r2SCAN gives Al2ZnPd9 (space group P4/mmm, No. 123) a hull distance of 55 meV atom⁻¹, a cohesive energy per atom of 4.30 eV per atom, a density of states at the Fermi energy of 0.82 per eV per atom, a bare electronic specific heat coefficient γ of 23.3 mJ/(mol K²) and a theoretical density of 10.27 g cm⁻³. r²SCAN+rVV10 predicts that amorphous silicon aluminum oxynitride (Si0.58Al0.42O0.632N0.772) (remark: a learned potential made the glass) has a S_vib(300 K) of 1.41 k_B per atom and a ZPVE of 103 meV atom⁻¹. r2SCAN gives AlRuZrSc (space group P4mm, No. 99) a hull distance of 28 meV atom⁻¹, a cohesive energy per atom of 5.51 eV per atom, a density of states at the Fermi energy of 0.26 per eV per atom, a bare electronic specific heat coefficient γ of 2.44 mJ/(mol K²) and a theoretical density of 6.08 g cm⁻³. r²SCAN+U gives cubic Co3O4 a phonon entropy S_ph(50 K) of 2.8 J/(mol K), a phonon entropy S_ph(100 K) of 14.7 J/(mol K), a phonon entropy S_ph(200 K) of 53.9 J/(mol K), a phonon entropy S_ph(298 K) of 94.5 J/(mol K), a phonon entropy S_ph(600 K) of 193.2 J/(mol K) and a phonon entropy S_ph(1000 K) of 277.2 J/(mol K). In experiments on it, the standard entropy is 27.3 cal/(mol K).